DFT results

crystal, symmetry, functional, result
triclinic RePCl₉, "P1̄, no. 2", r²SCAN+rVV10, maximum spin moment within an atomic sphere 1.73 μ_B
orthorhombic Mn₅Ru₆Si, "Immm, no. 71", DFT-r2SCAN, maximum spin moment within an atomic sphere 3.55 μ_B
orthorhombic Fe₂Se, "Cmcm, no. 63", r²SCAN+rVV10, maximum spin moment within an atomic sphere 3.16 μ_B
tetragonal La₂MnPt₄Ge₃, "P4̄m2, no. 115", DFT-r2SCAN, maximum spin moment within an atomic sphere 3.92 μ_B
trigonal CdCo₂F₆, "P3̄1m, no. 162", r²SCAN+U, maximum spin moment within an atomic sphere 2.65 μ_B
hexagonal Nb₂Cr₃Ru, "P6₃/mmc, no. 194", DFT-r2SCAN, maximum spin moment within an atomic sphere 1.71 μ_B
triclinic NaCu₂HfCl₈, "P1̄, no. 2", r²SCAN+U+rVV10, maximum spin moment within an atomic sphere 0.33 μ_B
cubic NbMn₄Ga, "F4̄3m, no. 216", DFT-r2SCAN, "maximum spin moment within an atomic sphere 2.41 μ_B; altermagnetic stabilisation energy, min E_other − min EAM -69 meV per magnetic atom"
Sc2FeAl, P4/mmm, DFT-r2SCAN, maximum spin moment within an atomic sphere 2.35 μ_B
Ba2GdInSe5, Cmc21, r²SCAN+rVV10, "maximum spin moment within an atomic sphere 6.98 μ_B; altermagnetic stabilisation energy, min E_other − min EAM -0.9 meV per magnetic atom"
tetragonal TiCrGe, "I4/mmm, no. 139", DFT-r2SCAN, "maximum spin moment within an atomic sphere 2.81 μ_B; average spin splitting in the highest 1 eV of occupied states 0.133 eV; average spin splitting in the lowest 1 eV of unoccupied states 0.24 eV; altermagnetic stabilisation energy, min E_other − min EAM 42 meV per magnetic atom"
Ba4FeRuO8, Cmmm, r²SCAN+U, maximum spin moment within an atomic sphere 3.93 μ_B